{"formula": "Mn3OF5", "sg": "P-1", "xc": "r²SCAN+U", "electron effective mass m_e* at 22° to [1−11] [m_e]": 2.5, "electron effective mass m_e* at 14° to [10−1] [m_e]": 4.9, "electron effective mass m_e* at 21° to [111] [m_e]": 30}